- trigonal PbZn$_{5}$SeTe$_{5}$ in #156: PBE cell volume (12 atoms) 371.1 Å³